Simulation summary

When electrons in Cu3VSeS3 (R3m) is calculated with HSE06 + spin-orbit coupling, the highest power factor over relaxation time (300 K) is 18 ×10¹⁰ W/(m K² s), the highest power factor over relaxation time (600 K) is 33 ×10¹⁰ W/(m K² s) and the highest power factor over relaxation time (900 K) is 38 ×10¹⁰ W/(m K² s).
When mobile holes (h⁺) in MgCrO<sub>4</sub> (Cmcm) is calculated with HSE06 + spin-orbit coupling, the highest power factor over relaxation time (300 K) is 11 ×10¹⁰ W/(m K² s), the highest power factor over relaxation time (600 K) is 30 ×10¹⁰ W/(m K² s) and the highest power factor over relaxation time (900 K) is 42 ×10¹⁰ W/(m K² s).
We ran HSE06 + spin-orbit coupling on mobile holes (h⁺) in Al<sub>2</sub>GeSe (I-42d) and found that its highest power factor over relaxation time (300 K) is 30 ×10¹⁰ W/(m K² s), its highest power factor over relaxation time (600 K) is 61 ×10¹⁰ W/(m K² s) and its highest power factor over relaxation time (900 K) is 83 ×10¹⁰ W/(m K² s).
When mobile holes (h⁺) in CaFe2O4-type BaLa<sub>2</sub>O<sub>4</sub> is calculated with r²SCAN + spin-orbit coupling, the highest power factor over relaxation time (900 K) is 13 ×10¹⁰ W/(m K² s).